r²SCAN predicts that Ca2Rh4AuSb3 (#115) has an electron occupation of the 5p subshell per antimony atom of 3.5 and a centre of gravity of the occupied Sb 5p states with respect to the Fermi energy of -3.95 eV. r2SCAN+rVV10 predicts that LaInO3(001) (orthorhombic perovskite type) with an Al(001) overlayer has an interface spacing of 1.17 angstrom.